Simulation summary

Ba3Y2ReO9 [P-3m1, No. 164]
functional: DFT (r2SCAN)
states at Fermi level with spin-orbit coupling: 0.17 per eV per atom

La2IrGe3 [Pmm2, No. 25]
functional: DFT (r2SCAN)
states at Fermi level with spin-orbit coupling: 0.50 per eV per atom

Sc6Sb5As [C2/m, No. 12]
functional: DFT (r2SCAN)
states at Fermi level with spin-orbit coupling: 0.14 per eV per atom

Nb2W3Mo2 [C2/m, No. 12]
functional: DFT (r2SCAN)
states at Fermi level with spin-orbit coupling: 0.44 per eV per atom